DFT results

Crystal, Space group, Theory, Result
orthorhombic RuNiGaSi, "Pmmm, #47", r²SCAN+rVV10, unit cell volume (Z = 1) 48.77 Å³
tetragonal BaPtAl6, "P4/mmm, #123", PBEsol, unit cell volume 162.5 Å³; number of atoms in the cell 8
rhombohedral RbTl(SO4)2, "R32, #155", r²SCAN+rVV10, "unit cell volume (hexagonal axes, Z = 3) 515.9 Å³"
cubic NbSTe, "F-43m, #216", PET-OMat-S (machine-learned potential), unit cell volume (Z = 16) 1195 Å³; volume per atom 24.90 Å³